DFT results

crystal, symmetry, case, functional, remark, result
CoRuAl₂, No. 123, -, r2SCAN meta-GGA, -, unsigned quadrupole coupling constant (QCC) of Ru 12.1 MHz; highest pure quadrupole resonance frequency of ruthenium 3.24 MHz; Vzz at the Al nucleus 0.05 ×10²¹ V/m²; EFG asymmetry (Al) 0.54; unsigned quadrupole coupling constant (QCC) of Al 0.191 MHz; highest pure quadrupole resonance frequency of aluminum 0.054 MHz
Mn₂IrGa, No. 123, -, r2SCAN + SOC, -, Mn orbital magnetic moment (spin quantization axis along c) 0.031 μB
Au(O₂)F₄, No. 2, -, r2SCAN+rVV10 shifted to the HSE06 gap, -, long-wavelength limit of the optical refractive index n∞ 2.45; high-frequency dielectric constant ε∞ 6.02; double refraction at long wavelengths 1.342; refractive-index anisotropy at 589 nm 1.221; direct optical absorption onset E_onset at 1 μm⁻¹ 1.30 eV; calculated absorption onset energy minus bandgap 0.09 eV
Ba₂Ag₂SeTeCl₂, No. 99, -, HISS+SOC, without LO-TO splitting, maximum zone-center phonon frequency (no LO-TO splitting) 221 cm⁻¹
CaRu₂P₂, No. 139, -, DFT (PBEsol), without LO-TO splitting, maximum zone-center phonon frequency (no LO-TO splitting) 396 cm⁻¹
La3Ni, Pnma, -, r2SCAN meta-GGA, -, "ω_log (r2SCAN) 6.5 meV; clean-limit London penetration depth (r2SCAN) 132 nm; coherence length ξ of the defect-free superconductor calculated with the r2SCAN functional 40 nm; spread of SC gap Δ(k) over the FS, r2SCAN 23 %; electron–phonon coupling constant times mean square phonon energy in r2SCAN 56 meV²"
HfZrPd2Sn2, Pm, -, HSE06 hybrid DFT, -, calculated Eg^dir 0.61 eV; calculated band gap including spin-orbit coupling 0.59 eV; calculated minimum direct band gap with spin-orbit coupling 0.59 eV
BaAg2TiF8, P2/m, electrons, r2SCAN + SOC, "The electrons are so heavy that they may hop rather than move in bands, which the calculation assumes", Seebeck coefficient S at T = 300 K and doping concentration 1e+18 cm⁻³ -712 μV K⁻¹; Seebeck coefficient S at T = 300 K and doping concentration 1e+19 cm⁻³ -514 μV K⁻¹; Seebeck coefficient S at T = 300 K and doping concentration 1e+20 cm⁻³ -317 μV K⁻¹; Seebeck coefficient S at T = 300 K and doping concentration 1e+21 cm⁻³ -135 μV K⁻¹
CaSnS2, P21/m, at 300 K, r2SCAN+rVV10, -, lattice thermal conductivity 2.0 W/(m K); kL (no isotope scattering) 2.1 W/(m K); phonon thermal conductivity κph in grains of size 100 nm 1.7 W/(m K); lattice thermal diffusivity (D_lat) 1.2 mm²/s; heat capacity at constant volume (Cv) 1.65 MJ/(m³ K); heat-capacity-weighted phonon–phonon linewidth in per cent of frequency 4.6
Al₅Si, No. 65, -, r2SCAN meta-GGA, -, magnetization M 0.00 μ_B/atom
TiMnCu4Al2, P4/mmm, -, r2SCAN meta-GGA, -, Fermi-level density of states 0.37 per eV per atom
Mg3Ru2IrSn3, P-62m, -, r2SCAN meta-GGA, -, reflectance at a wavelength of 450 nm 35 %; reflectance at a wavelength of 550 nm 45 %; reflectance at a wavelength of 633 nm 50 %; reflectance at a wavelength of 650 nm 51 %
Ag2Ga3Sn, Cmcm, -, r2SCAN meta-GGA, -, Fermi-level density of states 0.34 per eV per atom
ScGa2AlN4, P2/m, -, r2SCAN meta-GGA, -, arithmetic mean of the Voigt and Reuss shear moduli 145.9 GPa; Hill-averaged Young's modulus 363.6 GPa; Poisson's ratio (Voigt–Reuss–Hill average) 0.246; polycrystalline longitudinal sound velocity 8.692 km/s; shear sound speed (polycrystalline) 5.044 km/s
LaMgPdZn2, Imm2, -, r2SCAN meta-GGA, -, wavelength of the reflectance dip 400 nm; reflectance at the dip 47 %
BeCdHgS₃, No. 156, -, DFT (PBEsol), -, enthalpy of formation -0.53 eV/atom